Calculations on AuGaO2 (No. 166) with r2SCAN yield an rms displacement of Au along c at 298 K of 0.067 Å, a u_rms,⊥c(Au, 298 K) of 0.080 Å, an rms displacement of Ga along c at 298 K of 0.077 Å, a u_rms,⊥c(Ga, 298 K) of 0.061 Å, an rms displacement of O along c at 298 K of 0.072 Å and a u_rms,⊥c(O, 298 K) of 0.072 Å.

Calculations on Ca3GaAs3 (No. 62) with r2SCAN yield an rms vibrational amplitude of As in the a direction at 298 K of 0.094 Å, an RMS atomic displacement (As, b axis, 298 K) of 0.089 Å and an rms displacement of As along c at 298 K of 0.096 Å.

Calculations on K6MnTe4 (No. 186) with r²SCAN+rVV10 yield an rms displacement of K along c at 298 K of 0.194 Å, a u_rms,⊥c(K, 298 K) of 0.169 Å, an rms displacement of Mn along c at 298 K of 0.152 Å, a u_rms,⊥c(Mn, 298 K) of 0.130 Å, an rms displacement of Te along c at 298 K of 0.163 Å and a u_rms,⊥c(Te, 298 K) of 0.141 Å.

Calculations on NiPt3Si4 (P21/m) with r2SCAN yield an rms vibrational amplitude of Si in the a direction at 298 K of 0.074 Å, an RMS atomic displacement (Si, b axis, 298 K) of 0.073 Å and an rms displacement of Si along c at 298 K of 0.072 Å.